r²SCAN run on Sr6RhAu2N [P21/c] finished: nearest neighbours (Sr–N) = 2.60 Å, nearest neighbours (Sr–Rh) = 2.96 Å, nearest neighbours (Sr–Au) = 3.16 Å
PBEsol run on Cd3S2Se [R3m] finished: lowest optical phonon at the zone centre (negative if imaginary) = 22.81 cm⁻¹, mean lattice thermal conductivity at 300 K = 6.444 W/(m K), lattice thermal conductivity across the c axis at 300 K = 6.768 W/(m K), lattice thermal conductivity along the c axis at 300 K = 5.795 W/(m K), mean lattice thermal conductivity at 300 K with a single isotope of each element = 6.630 W/(m K)
r²SCAN run on Sr2ZnSn2 [C2/m] finished: colour CIELAB (L*) = 78, colour CIELAB (a*) = -2, colour CIELAB (b*) = -4, colour CIELAB (C*) = 4
r²SCAN+U run on NiFeHfO5 [P-1] finished: volume = 12 Å³ per atom